| formula | space group | theory | remark | result |
|---|---|---|---|---|
| BAsSe<sub>4</sub> | I-4, No. 82 | r2SCAN+rVV10 | - | unit-cell volume (Z = 2) 286.0 Å³ |
| NbMoSiGe | Pmm2 | HSE06 | - | unit-cell volume (Z = 2) 126.0 Å³; volume per atom 15.76 Å³ |
| ThGeSe3 | P21/m | r2SCAN+D4 | - | unit-cell volume (Z = 2) 258.4 Å³ |
| SrLaVO<sub>4</sub> | Fmm2, No. 42 | PBEsol | doubtful: it relaxed to a cell whose proportions differ from the given one's by over 8% | unit-cell volume 365.8 Å³; number of formula units Z 4 |
| Y3InS6 | R3 | LDA | - | unit-cell volume (hexagonal axes, 30 atoms) 697.4 Å³ |
| InIr<sub>2</sub>O<sub>6</sub> | P2<sub>1</sub>/m, No. 11 | r2SCAN | - | unit-cell volume (18 atoms) 206.8 Å³; volume per atom 11.49 Å³ |
| Hg4ZnS5 | R3m | BLYP | - | unit-cell volume (hexagonal axes) 822.1 Å³; number of atoms in the cell 30 |
| YAg<sub>2</sub>CuF<sub>8</sub> | P-1, No. 2 | r2SCAN | - | unit-cell volume 162.5 Å³; number of atoms in the cell 12 |
| GeSi<sub>2</sub>Se<sub>6</sub> | I-42d, No. 122 | r2SCAN+rVV10 | - | unit-cell volume 937.8 Å³; number of formula units Z 4 |
| Ga3AlSb3As | Pm | r2SCAN | - | unit-cell volume (8 atoms) 219.5 Å³ |
| TiMn<sub>2</sub>GaC<sub>2</sub> | P6<sub>3</sub>/mmc, No. 194 | r2SCAN | - | unit-cell volume (Z = 2) 131.8 Å³ |
| MnZr<sub>2</sub>O<sub>5</sub> | Cmcm, No. 63 | PBE+U | - | unit-cell volume (Z = 4) 457.6 Å³ |
| Lu<sub>2</sub>Ni<sub>2</sub>I | P6<sub>3</sub>/mmc, No. 194 | r2SCAN | - | unit-cell volume (10 atoms) 221.6 Å³ |
| CsFeTe<sub>2</sub> | I4/mcm, No. 140 | r2SCAN+rVV10 | - | unit-cell volume (Z = 4) 565.6 Å³; volume per atom 35.35 Å³ |
| Au<sub>2</sub>Pd<sub>3</sub> | Immm, No. 71 | MACE-MPA-0 (machine-learned potential) | - | unit-cell volume (Z = 2) 165.1 Å³; volume per atom 16.51 Å³ |
| MgCd<sub>3</sub>Te<sub>4</sub> | Amm2, No. 38 | r2SCAN | - | unit-cell volume (16 atoms) 557.7 Å³ |
| Ag<sub>2</sub>AuIn<sub>3</sub>Sn<sub>2</sub> | Pm, No. 6 | PBE | - | unit-cell volume (8 atoms) 196.4 Å³ |
| Ba<sub>3</sub>BiSnO<sub>4</sub> | P4/nmm, No. 129 | r2SCAN | - | unit-cell volume 1560 Å³; number of atoms in the cell 72 |
| wurtzite GaP | - | rVV10 | - | unit-cell volume (Z = 2) 84.48 Å³; volume per atom 21.12 Å³ |
| In4SbP3 | P-43m | PBE | - | unit-cell volume (8 atoms) 233.9 Å³ |
| As<sub>2</sub>Sb<sub>2</sub>Se<sub>3</sub>Te<sub>3</sub> | Pm, No. 6 | PBEsol | - | unit-cell volume 261.6 Å³; number of formula units Z 1; volume per atom 26.16 Å³ |
| TiMoN<sub>2</sub> | P4/mmm, No. 123 | PBE | - | unit-cell volume (Z = 1) 39.53 Å³; volume per atom 9.883 Å³ |
| MgSc3Pt2 | P4/mmm | MS1 | - | unit-cell volume 115.6 Å³; number of formula units Z 1 |
| HfZrSe<sub>2</sub>Te<sub>2</sub> | Pm, No. 6 | rVV10 | - | unit-cell volume 171.9 Å³; number of formula units Z 1 |